DFT results

r2SCAN+rVV10 with HSE06 band edges gives cubic Cu3TaS4(110) grown on orthorhombic Sr3P4(010) a barrier height for holes going from Cu3TaS4 to Sr3P4 of -1.47 eV and a barrier height for electrons going from Sr3P4 to Cu3TaS4 of -0.12 eV.
r2SCAN+rVV10 with HSE06 band edges gives cubic GaSb(110) grown on tetragonal CuGaSe2(101) a barrier height for holes going from GaSb to CuGaSe2 of 0.853 eV and a barrier height for electrons going from CuGaSe2 to GaSb of 0.104 eV.
r2SCAN+rVV10 with HSE06 band edges predicts that zircon-type HfSiO4(101) grown on cubic RbHgF3(110) has a barrier height for holes going from HfSiO4 to RbHgF3 of -0.24 eV and a barrier height for electrons going from RbHgF3 to HfSiO4 of 4.82 eV.
r2SCAN+rVV10 with HSE06 band edges predicts that rhombohedral YI3(0001) grown on cubic GaP(111)A, coincidence cell 2 has a barrier height for holes going from YI3 to GaP of -0.469 eV and a barrier height for electrons going from GaP to YI3 of 0.698 eV.
In the lab, the interface of GaAs with In0.5Al0.5P shows a valence band offset of 0.62 eV (GaAs's edge is the higher) and a conduction band offset of 0.31 eV (In0.5Al0.5P's edge is the higher). r2SCAN+rVV10 predicts that P-4m2 AlInP2(001) [zincblende (100)] on F-43m GaAs(100), fit 2 (remark: not checked against measurements) has a barrier height for holes going from AlInP2 to GaAs of -0.62 eV and a barrier height for electrons going from GaAs to AlInP2 of 0.26 eV.
r2SCAN+rVV10 with HSE06 band edges predicts that cubic ZnS(111)B grown on hexagonal Sr3GaN3(0001), coincidence cell 2 has a barrier height for holes going from ZnS to Sr3GaN3 of -0.805 eV and a barrier height for electrons going from Sr3GaN3 to ZnS of 1.18 eV.
r2SCAN+rVV10 with HSE06 band edges predicts that F-43m CdSe(110) on Fm-3m PbSe(110) has a barrier height for holes going from CdSe to PbSe of -0.982 eV.
r2SCAN+rVV10 with HSE06 band edges predicts that Fm-3m Na2S(111) on Fd-3m Si(110), fit 4 has a barrier height for holes going from Na2S to Si of -0.306 eV and a barrier height for electrons going from Si to Na2S of 2.16 eV.
r2SCAN+rVV10 with HSE06 band edges predicts that zircon-type NbBO4(110) grown on tetragonal MgAs4(101) has a barrier height for holes going from NbBO4 to MgAs4 of -3.09 eV and a barrier height for electrons going from MgAs4 to NbBO4 of -0.190 eV.
r2SCAN+rVV10 with HSE06 band edges predicts that Pm-3m K3AuO(110) on F-43m SiC(110) has a barrier height for holes going from K3AuO to SiC of -0.65 eV and a barrier height for electrons going from SiC to K3AuO of -1.47 eV.
r2SCAN+rVV10 with HSE06 band edges predicts that Cmc21 Zn2PN3(100) on Pnma GdGaO3(110) (remark: 4f levels left out) has a barrier height for holes going from Zn2PN3 to GdGaO3 of 2.89 eV and a barrier height for electrons going from GdGaO3 to Zn2PN3 of 1.28 eV.
HSE06 gives tetragonal InGaP2(100) [zincblende (110)] grown on cubic Si(110), coincidence cell 3 (remark: not checked against measurements) a barrier height for holes going from InGaP2 to Si of -0.19 eV and a barrier height for electrons going from Si to InGaP2 of 0.48 eV.
r2SCAN+rVV10 with HSE06 band edges predicts that P63/mmc WS2(0001) on I-42d CuGaSe2(101) has a barrier height for holes going from WS2 to CuGaSe2 of 0.268 eV and a barrier height for electrons going from CuGaSe2 to WS2 of 0.408 eV.
r2SCAN+rVV10 with HSE06 band edges predicts that rhombohedral MgCN2(01-12) grown on cubic NaF(100) has a barrier height for holes going from MgCN2 to NaF of 3.82 eV and a barrier height for electrons going from NaF to MgCN2 of 0.0143 eV.
r2SCAN+rVV10 with HSE06 band edges gives tetragonal AlInAs2(100) [zincblende (110)] grown on trigonal La2O2Se(01-11) a barrier height for holes going from AlInAs2 to La2O2Se of 1.62 eV and a barrier height for electrons going from La2O2Se to AlInAs2 of -0.25 eV.
r2SCAN+rVV10 with HSE06 band edges predicts that cubic CuI(110) grown on hexagonal MoSe2(0001) has a barrier height for holes going from CuI to MoSe2 of -0.159 eV and a barrier height for electrons going from MoSe2 to CuI of 0.995 eV.
r2SCAN+rVV10 with HSE06 band edges gives tetragonal InGaP2(100) [zincblende (110)] grown on tetragonal Bi2OS2(001), coincidence cell 2 a barrier height for holes going from InGaP2 to Bi2OS2 of 0.405 eV and a barrier height for electrons going from Bi2OS2 to InGaP2 of 1.25 eV.
r2SCAN+rVV10 with HSE06 band edges predicts that cubic CaSe(100) grown on orthorhombic Ca2SiO4(100) has a barrier height for holes going from CaSe to Ca2SiO4 of 2.44 eV and a barrier height for electrons going from Ca2SiO4 to CaSe of -0.644 eV.
r2SCAN+rVV10 with dielectric-dependent hybrid r2SCAN band edges predicts that chalcopyrite CuAlTe2(110) grown on tetragonal CdSnP2(110), coincidence cell 3 (remark: this method missed its lab check) has a barrier height for holes going from CuAlTe2 to CdSnP2 of 0.26 eV and a barrier height for electrons going from CdSnP2 to CuAlTe2 of 1.21 eV.
r2SCAN+rVV10 with HSE06 band edges predicts that tetragonal InGaP2(100) [zincblende (110)] grown on β-ZrMo2O8(001) has a barrier height for holes going from InGaP2 to ZrMo2O8 of 3.44 eV and a barrier height for electrons going from ZrMo2O8 to InGaP2 of 0.888 eV.
r2SCAN+rVV10 with HSE06 band edges predicts that orthorhombic Ca2Ge(001) grown on tetragonal Ba2HfS4(001) has a barrier height for holes going from Ca2Ge to Ba2HfS4 of 2.27 eV and a barrier height for electrons going from Ba2HfS4 to Ca2Ge of 1.34 eV.
r2SCAN+rVV10 with HSE06 band edges predicts that tetragonal SnO(001) grown on B1 CdO(100) has a barrier height for holes going from SnO to CdO of 0.89 eV and a barrier height for electrons going from CdO to SnO of 0.25 eV.
r2SCAN+rVV10 with HSE06 band edges gives monoclinic V2O5(001) grown on rhombohedral Ge4As2Te7(0001) a barrier height for holes going from V2O5 to Ge4As2Te7 of -2.65 eV.
r2SCAN+rVV10 with HSE06 band edges predicts that tetragonal Si3Ge(210) [diamond structure (310)] grown on trigonal CaMg2As2(10-11) has a barrier height for holes going from Si3Ge to CaMg2As2 of 0.53 eV and a barrier height for electrons going from CaMg2As2 to Si3Ge of -0.49 eV.